Simulation summary

Task: estimate the PBEsol result for ZrTaSb (zirconium tantalum antimonide) (I4/mmm).
Answer: unit cell volume (Z = 4) 246.5 Å³

Task: estimate the BEEF-vdW result for VCo₂ intermetallic (Immm).
Answer: unit cell volume (6 atoms) 68.83 Å³ and volume per atom 11.47 Å³

Task: estimate the r²SCAN result for VMn2NiAs2 (Pmc21).
Answer: unit cell volume (12 atoms) 171.0 Å³

Task: estimate the PBEsol result for Hf3Co4Ni2Si6 (C2/m).
Answer: unit cell volume (30 atoms) 391.4 Å³

Task: estimate the r²SCAN result for CuGe₂P₃ (Cc).
Answer: unit cell volume (Z = 4) 458.6 Å³ and volume per atom 19.11 Å³

Task: estimate the rev-vdW-DF2 result for Al3B3N5P (Amm2).
Answer: unit cell volume 274.3 Å³ and number of atoms in the cell 24

Task: estimate the LDA result for WTi₂VS₈ (tungsten titanium vanadium sulfide) (Cmm2).
Answer: unit cell volume (Z = 2) 425.2 Å³

Task: estimate the r2SCAN+rVV10 result for BiCu₂O₃ (bismuth copper oxide) (I4/mmm).
Answer: unit cell volume 302.2 Å³ and number of formula units Z 4

Task: estimate the PET-OMat-S (machine-learned potential) result for cubic sodium tetrathioantimonate.
Answer: unit cell volume (16 atoms) 381.1 Å³ and volume per atom 23.82 Å³

Task: estimate the PBEsol result for MgHgZn2S4 (R3m).
Answer: unit cell volume (hexagonal axes) 515.2 Å³ and number of formula units Z 3

Task: estimate the r2SCAN+rVV10 result for NiSBr (Pmmn).
Answer: unit cell volume (6 atoms) 119.4 Å³ and volume per atom 19.90 Å³

Q: What does PET-OMat-S (machine-learned potential) give for B2 MgLu (Pm-3m)?
A: The unit cell volume is 51.76 Å³ and the number of atoms in the cell is 2.